DFT results

PBEsol+DMFT run on NbV3Te8 (R-3m) finished: γ_el = 61.94 mJ/(mol K²)
PBEsol+DMFT run on VSnS2Se2 (P2/m), 2D form, 1-layer finished: γ_el = 11.118 mJ/(mol K²)
DFT (r2SCAN) run on SrLaPdAu (Amm2) finished: energy above the convex hull = 43 meV/atom, atomization energy per atom = 4.10 eV/atom, total density of states (TDOS) at E_F = 0.71 per eV per atom, bare Sommerfeld coefficient = 6.68 mJ/(mol K²), density = 8.05 g cm⁻³, formation energy with SOC = -0.796 eV/atom
DFT (r2SCAN) run on Ir4SiP (P4/mmm) finished: energy above the convex hull = 0.0 meV/atom, atomization energy per atom = 6.62 eV/atom, total density of states (TDOS) at E_F = 0.59 per eV per atom, bare Sommerfeld coefficient = 8.34 mJ/(mol K²), density = 15.85 g cm⁻³, formation energy with SOC = -0.495 eV/atom
DFT (r2SCAN) run on Au2PdGa (P4/mmm) finished: energy above the convex hull = 98 meV/atom, atomization energy per atom = 3.68 eV/atom, total density of states (TDOS) at E_F = 0.52 per eV per atom, bare Sommerfeld coefficient = 4.84 mJ/(mol K²), density = 14.64 g cm⁻³, formation energy with SOC = -0.242 eV/atom
DFT (r2SCAN) run on SrMgAu2Ge (Imm2) finished: energy above the convex hull = 87 meV/atom, atomization energy per atom = 3.45 eV/atom, total density of states (TDOS) at E_F = 0.45 per eV per atom, bare Sommerfeld coefficient = 5.25 mJ/(mol K²), density = 8.66 g cm⁻³, formation energy with SOC = -0.619 eV/atom
DFT (r2SCAN) run on TiNiAu2 (Pmmn) finished: energy above the convex hull = 72 meV/atom, atomization energy per atom = 4.38 eV/atom, total density of states (TDOS) at E_F = 0.48 per eV per atom, bare Sommerfeld coefficient = 4.52 mJ/(mol K²), density = 13.79 g cm⁻³, formation energy with SOC = -0.369 eV/atom
r2SCAN, quasi-harmonic to first order, at constant pressure, with the electrons' part, if any run on MgNi (Pm-3m) finished: constant-pressure heat capacity C_p at 300 K computed with the r2SCAN functional = 46.8 J/(mol K)
PBEsol+DMFT run on RhPd (R-3m) finished: γ_el = 8.468 mJ/(mol K²)
r2SCAN+rVV10 run on amorphous Hf51Al49 oxynitride with 12% N (remark: a learned potential made the glass) finished: lattice vibrational entropy at 300 K = 2.06 k_B per atom, vibrational zero-point energy = 78.2 meV/atom
r2SCAN+U run on Na3Ni(CO3)(PO4) (P2_1/m) finished: C_v(50 K) = 38 J/(mol K), C_v(100 K) = 109 J/(mol K), C_v(200 K) = 186 J/(mol K), C_v(298 K) = 225 J/(mol K), C_v(600 K) = 282 J/(mol K), C_v(1000 K) = 307 J/(mol K)
DFT (r2SCAN) run on CrIrP (Pnma) finished: energy above the convex hull = 0.0 meV/atom, atomization energy per atom = 5.24 eV/atom, total density of states (TDOS) at E_F = 0.05 per eV per atom, bare Sommerfeld coefficient = 0.39 mJ/(mol K²), density = 11.13 g cm⁻³, formation energy with SOC = -0.560 eV/atom
DFT (r2SCAN) run on Ti3MnRh4 (P4/mmm) finished: energy above the convex hull = 24 meV/atom, atomization energy per atom = 5.64 eV/atom, total density of states (TDOS) at E_F = 0.71 per eV per atom, bare Sommerfeld coefficient = 13.28 mJ/(mol K²), density = 8.70 g cm⁻³
r2SCAN+rVV10 run on BaGa2GeSe6 (P1) finished: phonon entropy S_ph(50 K) = 67 J/(mol K), phonon entropy S_ph(100 K) = 161 J/(mol K), phonon entropy S_ph(200 K) = 299 J/(mol K), phonon entropy S_ph(298 K) = 391 J/(mol K), phonon entropy S_ph(600 K) = 560 J/(mol K), phonon entropy S_ph(1000 K) = 687 J/(mol K)
PBEsol+DMFT run on V3Fe2 (P4/mmm) finished: γ_el = 29.445 mJ/(mol K²)
DFT (r2SCAN) run on CoScTe (F-43m) finished: phonon entropy S_ph(50 K) = 5.4 J/(mol K), phonon entropy S_ph(100 K) = 24.6 J/(mol K), phonon entropy S_ph(200 K) = 62.1 J/(mol K), phonon entropy S_ph(298 K) = 88.8 J/(mol K), phonon entropy S_ph(600 K) = 138.9 J/(mol K), phonon entropy S_ph(1000 K) = 176.7 J/(mol K)